Calculated properties

Task: estimate the r²SCAN+rVV10 result for monoclinic BaSSe2 (#4).
Answer: mass density 5.07 g/cm³, E_compound − E_competing phases 1 meV atom⁻¹ and cohesive energy of the solid 3.96 eV atom⁻¹

Task: estimate the DFT-PBEsol result for Ca2V2O7 (C2/m) (remark: without LO-TO splitting).
Answer: highest phonon wavenumber at q = 0 (without LO–TO splitting) 921 cm^-1

Q: What does rev-vdW-DF2 give for tetragonal BBe4(100) (#129) (10.0 Å thick) (remark: doubtful: it includes the strain energy of another functional's geometry)?
A: The E_surf is 2.2 J/m2.

Q: What does HSE06 + spin-orbit coupling give for tetragonal HfLa2N2S2 (#139)?
A: The intrinsic a-axis conductivity per unit relaxation time (σa/τ) at T = 900 K is 0.00039 ×10¹⁸ per Ω m s and the σc/τ (undoped, 900 K) is 4e-05 ×10¹⁸ per Ω m s.

Task: estimate the DFT-r2SCAN result for the 193Ir Mössbauer spectrum of tetragonal CoGa3Ir4 (#139).
Answer: Ir isomer shift relative to Ir metal -1.05 mm/s

Q: What does DFT-r2SCAN give for monoclinic As2Li2O8Th (#14)?
A: The principal EFG component Vzz at the Th site is 22.3 ×10²¹ V/m², the asymmetry parameter of the electric field gradient at Th is 0.43, the modulus of the thorium nuclear quadrupole coupling e²Qq/h is 1674 MHz and the highest Th NQR frequency is 486 MHz.

Task: estimate the r²SCAN+U result for orthorhombic AlO5Sr2V (#46).
Answer: shortest Al–O bond length 1.75 Å, shortest V–O bond length 1.99 Å and shortest Sr–O bond length 2.46 Å

Task: estimate the r²SCAN with HSE06 band edges result for a missing O atom (v_O) in orthorhombic Ba2C2F3O6Y (#60) (Wyckoff position 8d at (0.2, 0.12, 0.86), chemical potential limit that minimizes the defect formation energy) (remark: further charges may be stable).
Answer: E_form at the VBM (q = +2) -3.20 eV, E_form at the VBM (q = +1) -0.79 eV, E_form at the VBM (q = 0) 2.16 eV, E_form at the VBM (q = -1) 8.39 eV and E_form at the VBM (q = -2) 15.15 eV

Q: What does DFT-r2SCAN give for Cs2K2CdAsP (R3m)?
A: The V/N is 42 A^3/atom.

Q: What does DFT-r2SCAN give for orthorhombic Cu4LaY (#71) (remark: metallic, and in good metals electrons carry most of the heat)?
A: The Pugh's ratio B/G is 4.14, the longitudinal sound velocity vL is 3.91 km/s, the transverse sound velocity is 1.67 km/s, the mean sound velocity vm is 1.89 km/s, the ΘD is 209 K and the theoretical minimum κL is 0.56 W m-1 K-1.

Q: What does r²SCAN+rVV10 give for orthorhombic OP3Sr3Ta (#62)?
A: The E_above_hull is 0.0 meV atom⁻¹, the cohesive energy of the solid is 5.18 eV atom⁻¹, the mass density is 4.40 g/cm³ and the spin-orbit-corrected formation energy per atom is -1.718 eV atom⁻¹.

Q: What does r²SCAN+rVV10 give for hexagonal MoReTe4 (#187) (under an applied pressure of 4 GPa)?
A: The V/N is 24 A^3/atom.

Q: What does r²SCAN+rVV10 give for zinc-blende GaSb(110) (top layer GaSb, then GaSb)?
A: The surface relaxation Δz of the outer Sb atoms (relative to the slab center, outward positive) is 0.28 Å and the surface relaxation Δz of the outer Ga atoms (relative to the slab center, outward positive) is -0.50 Å.

Q: What does r²SCAN+rVV10 give for monoclinic I4InLi (#14)?
A: The calculated direct gap Eg,dir with spin-orbit coupling included is 2.36 eV.

Task: estimate the r²SCAN+rVV10 result for Si36.2Al5.4O14N44.4 glass (remark: a learned potential made the glass).
Answer: amorphous limit of thermal conductivity (Cahill–Pohl) at 300 K 1.5 W m-1 K-1, high-temperature amorphous limit of thermal conductivity (Cahill–Pohl) 2.2 W m-1 K-1, longitudinal sound velocity 9.39 km/s and shear wave velocity 5.36 km/s

Task: estimate the DFT-HSE06 result for triclinic FeLi2O8P2 (#2).
Answer: highest Fe on-site moment magnitude within atom-centered spheres 4.13 μ_B and highest O on-site moment magnitude within atom-centered spheres 0.36 μ_B

Task: estimate the r²SCAN + spin-orbit coupling result for holes in orthorhombic AlGaInSb3 (#44) (remark: The undoped crystal's own electrons and holes change the coefficient by 10 μV/K or more up to 10¹⁸ per cm³ at 600 K and up to 10¹⁹ at 900 K, and the second set's often at heavier doping and lower temperature too. Those values, of which some even have their sign reversed, hang on the gap, and on giving electrons and holes the same relaxation time. r2SCAN usually makes a gap too narrow. HSE06 gives these bands a gap of 0.72 eV).
Answer: maximum power factor per unit relaxation time (PF/τ) for Seebeck magnitudes ≥ 100 μV/K at 600 K 14 ×10¹⁰ W/(m K² s)

Q: What does r²SCAN + spin-orbit coupling give for tetragonal CuNaTe (#129)?
A: The bandgap (r2SCAN, SOC included) is 1.07 eV.

Task: estimate the DFT-r2SCAN result for La2AsO2 (I4/mmm).
Answer: arsenic 4p occupation number per atom 3.8, mean energy of the filled arsenic 4p states measured from the Fermi level -1.05 eV, oxygen 2p occupation number per atom 4.6 and mean energy of the filled oxygen 2p states measured from the Fermi level -3.39 eV

Q: What does DFT-r2SCAN give for BaTm2ZnO5 (Pnma)?
A: The hydrostatic bulk modulus is 147 GPa.

Task: estimate the WC result for tetragonal Au4Zn (#139).
Answer: DOS near EF (about ±0.2 eV) 0.281 states/eV per atom

Q: What does r²SCAN + spin-orbit coupling give for CaLaCrTiO6 (Pc)?
A: The Cr orbital magnetic moment (spin quantization axis along b) is -0.025 μ_B.

Q: What does DFT-r2SCAN give for tetragonal In2NbZr (#123)?
A: The compression modulus is 117 GPa.

Q: What does DFT-r2SCAN give for cubic Al18Mg3Ta2 (#227)?
A: The absorptive part of the interband relative permittivity at 0.5 eV is 90, the absorptive part of the interband relative permittivity at 0.75 eV is 62, the absorptive part of the interband relative permittivity at 1 eV is 58, the absorptive part of the interband relative permittivity at 1.25 eV is 70, the absorptive part of the interband relative permittivity at 1.5 eV is 57 and the absorptive part of the interband relative permittivity at 2 eV is 37.